Simulation summary

We ran r2SCAN meta-GGA on Sn5GaIn6 (Immm, orthorhombic) and found that its volume is 26.7 Å³/atom.

We ran HSE06 hybrid DFT on In3Al2P3As2 (R3m) (at 3 GPa) and found that its lowest ω_opt(Γ) (< 0 if imaginary) is 38.10 cm⁻¹.